At the Boltzmann equation in r²SCAN+D4 level, PtHf2Se4S2 (#164) shows an average lattice thermal conductivity at 300 K from the Boltzmann transport equation with r2SCAN of 16.46 W/mK. According to Boltzmann equation in PET-MAD, on a structure that the potential relaxed and DFT didn't, ThOsTe3 (#63) (temperature: 300) has an average lattice thermal conductivity at 300 K from the Boltzmann transport equation with a machine-learned potential of 2.76 W/mK, a MLIP-BTE lattice thermal conductivity κL in the best-conducting direction at 300 K of 3.59 W/mK, a lattice thermal conductivity along the least conductive direction at 300 K (BTE, machine-learned potential) of 2.12 W/mK, a ratio of κL along the most conductive direction to that along the least conductive at 300 K (Boltzmann transport, ML interatomic potential) of 1.69, a directionally averaged lattice thermal conductivity κL of the isotopically pure crystal at 300 K from the phonon BTE with an ML potential of 2.79 W/mK and a mean ratio of phonon linewidth to phonon frequency at 300 K from the Boltzmann equation with MLIP force constants of 1.2 %. At the DFT-PBE level, PbMgSSe (11-20) (#160) (thickness t = 6.0 Å) shows a calculated band gap Eg of 0.85 eV. According to rVV10, a neutral Br vacancy (site 2 of 2) in Ru2Cl3Br3 (Amm2) (32-atom cell) has a mean radial displacement of the defect's first coordination shell (positive outward) of 0.115 Å and a greatest distance moved by any host atom of 0.189 Å. At the DFT-PBEsol level, HfN (#194) ((0001)-plane biaxial strain: -3%, cell clamped out of plane) (remark: doubtful) shows an average band velocity magnitude at EF of 5.296 10⁵ m/s. At the DFT-HSE06 level, PbBiO2I (#63) shows a calculated band gap Eg of 2.72 eV. In experiments on PbBiO2I (I4/mmm), the band gap is 1.9 eV. According to r²SCAN+rVV10, Na2Hf(OH)6 (#148) (orbitals: H Hf Na O) has an energy cost of exfoliation per unit area (ΔE_exf) of 32.2 meV/Å², a monolayer VBM H(s) fraction of 0.0 %, a monolayer VBM Hf(s) fraction of 0.0 %, a Hf d character at the valence band maximum of the free-standing monolayer of 0.0 %, a monolayer VBM Na(s) fraction of 0.0 % and a monolayer VBM O(s) fraction of 0.0 %. According to DFT-r2SCAN, Ti2Pd2In (#127) has a root-mean-square Fermi speed ⟨v_F²⟩^(1/2) of 3.24 10⁵ m/s. At the r²SCAN+rVV10 level, Ba2InO3Cl (#129) shows an O p character of the valence band edge of 92 %. At the DFT-PBEsol level, VFeBi (#216) shows a me* of 0.57 m0. According to a learned potential, in random cells that it relaxed and DFT didn't, CuZn2GaTe4 (#121) (pair: Cu Zn) has an ordering energy from a machine-learned potential of 16 meV per atom. According to DFT-PBEsol, MgZnO2 (#187) (uniaxial strain ∥ [1-100]: +1%) has a bulk modulus of 142 GPa.